Computed values

At the r²SCAN level, Nb1 P3 Ta2 in P-3m1 shows a unit cell volume (6 atoms) of 96.79 Å³ and a volume per atom of 16.13 Å³.
At the r²SCAN level, Sb3 Sm1 V1 in Pbcm shows a unit cell volume (Z = 4) of 497.6 Å³.
At the r2SCAN+rVV10 level, orthorhombic inverse perovskite Ca3SiO in Pnma shows a unit cell volume of 411.2 Å³, a number of atoms in the cell of 20 and a volume per atom of 20.56 Å³.
At the PET-OMAD-S (machine-learned potential) level, Li12As2BiP in Imm2 shows a unit cell volume (32 atoms) of 529.2 Å³.